Mo(110)/single-layer InSe junction by r2SCAN+rVV10 (remark: the sheet didn't stay whole) → unrelaxed work of separation 4.39 J/m², work function of the contact 4.70 eV, change of vacuum level on adding the sheet 0.583 eV
BaSiP2O8 in #12 by r2SCAN → lowest optical phonon at the zone centre (negative if imaginary) 88.58 cm⁻¹, mean electronic relative permittivity 2.724, long-wavelength refractive index (mean over directions) 1.651
KMnHP3O10 in #15, (110)-oriented surface, terminated by half a plane of MnH over K by r2SCAN+U → outer atoms move out from slab middle (Mn) -0.86 Å, outer atoms move out from slab middle (H) -1.70 Å
YSc2N in #166 by r2SCAN → electrons outside the atoms per formula unit 0.07
CaNiAuSi2 in #119 by r2SCAN → states at the Fermi level 0.50 per eV per atom
Rb3Na2SiP3 in Pnma by LAK → theoretical band gap 1.1 eV
Y3Mg2RhIr2Sn in #38 by r2SCAN → energy of formation -0.8 eV/atom
Co2(SeO3)Cl2 in #11 by r2SCAN+U+rVV10 → energy above hull 31 meV/atom, density 4.13 g/cm³
SrCa2P2 in #164, S dopant on a P site by HSE06 → transition level above valence band (+1/0) 2.26 eV, transition level below conduction band (+1/0) 0.06 eV
orthorhombic silicon diarsenide, electrons in the conduction band by HSE06 + spin-orbit coupling → Seebeck coefficient at 900 K (doping 1e+18 per cm³) -682 μV/K, Seebeck coefficient at 900 K (doping 1e+19 per cm³) -485 μV/K, Seebeck coefficient at 900 K (doping 1e+20 per cm³) -296 μV/K, Seebeck coefficient at 900 K (doping 1e+21 per cm³) -138 μV/K
YAl3O6 in C2/c by DD-r2SCANH with spin-orbit coupling → excess of the least direct gap over the band gap by DD-r2SCANH 0.29 eV
Al2V4O9 in #15 by r2SCAN+U shifted to the HSE06 gap → refractive index at long wavelengths 2.19, electronic permittivity 4.79, refractive index at 589 nm 2.39, birefringence at long wavelengths 0.140, birefringence at 589 nm 0.348, onset of direct absorption at 1 per μm 2.34 eV
ilmenite-type cobalt titanate, at T = 600 K by r2SCAN+U → frequency below which heat is carried (50%) 79 cm-1, frequency below which heat is carried (90%) 238 cm-1
Ag2InGaSe2Te2 in #5 by PBEsol+D3(BJ) → theoretical band gap 0.2 eV
tungsten mononitride in #221, ε_biax = +2% in the (001) plane by LDA → density of states within about 0.2 eV of the Fermi level 0.308 states/eV per atom, energy relative to the unstrained cell 26.24 meV/atom, mean in-plane stress, positive in tension 18.05 GPa
Hf2ZrN4 in #63 by r2SCAN+rVV10 → density 10.05 g/cm³, energy above competing phases -9 meV/atom, cohesive energy 7.44 eV/atom
CsLiHgF6 in #163 by PBEsol → energy of formation -1.8 eV/atom
ZnBeSe2 in #26 by r2SCAN → elastic constant (C44) 34.4 GPa, elastic constant (C55) 33.5 GPa, elastic constant (C66) 38.3 GPa
Pd2Ge in #139 by PBEsol → bulk modulus 162 GPa
Cs2Pt3S4 in Fmmm, holes by HSE06 + spin-orbit coupling → highest power factor over relaxation time (with a coefficient of at least 100 microvolt per K, 300 K) 6.8 ×10¹⁰ W/(m K² s)
La2Au6Ga3 in #167 by r2SCAN → electrons per atom (filled shells, La 5d) 2.1, band centre from the Fermi level (filled shells, La 5d) -2.79 eV, electrons per atom (filled shells, La 4f) 0.2, band centre from the Fermi level (filled shells, La 4f) -2.41 eV, electrons per atom (filled shells, Au 5d) 9.6, band centre from the Fermi level (filled shells, Au 5d) -4.98 eV
AgCuNiF6 in #163 by r2SCAN+U shifted to the HSE06 gap → theoretical onset above band gap 0.00 eV, onset of direct absorption at 10 per μm 1.26 eV
CaCuScTe3 in #62 by r2SCAN+rVV10 → energy above hull 5 meV/atom, cohesive energy 4.27 eV/atom, density 5.51 g/cm³, formation energy with spin-orbit coupling -1.245 eV/atom
BaZnSn2 in #63 by r2SCAN → interband ε2 (0.5 eV) 39, interband ε2 (0.75 eV) 32, interband ε2 (1 eV) 23, interband ε2 (1.25 eV) 17, interband ε2 (1.5 eV) 16, interband ε2 (2 eV) 17
c-indium oxide, C dopant on an O site by r2SCAN → metastable transition level above valence band (+3/+2) 0.74 eV
CoFeScO4 in #160 by r2SCAN+U → energy of formation -2.4 eV/atom
R-3m Sb(01-15) on R-3 ZnPtF6(12-32) by r2SCAN+rVV10 (remark: this method failed a lab check: work of separation) → work of separation 0.51 J/m²
SrV(BO3)2 in #2 by r2SCAN+U → volume 11 Å³/atom
ScZn2 in #194 by r2SCAN → plasma energy (a) 3.5 eV, plasma energy (c) 2.8 eV
MgCd2Sn2Te5 in #119 by PET-MAD-S 1.6 (machine-learned potential) → lowest optical phonon at the zone centre (negative if imaginary) -36.22 cm⁻¹
TiNbGaAl in #47, ε_biax = -1% in the (100) plane by r2SCAN → density of states within about 0.2 eV of the Fermi level 0.502 states/eV per atom, mean Fermi velocity 5.234 10⁵ m/s, energy relative to the unstrained cell 1.034 meV/atom, mean in-plane stress, positive in tension -1.522 GPa
4H-germanium, substitutional Si, crystallographic site 4e at (0, 0, 0.09), synthesis conditions most favoring the defect by r2SCAN with HSE06 band edges → formation energy with Fermi level at valence band top (charge 0) 0.04 eV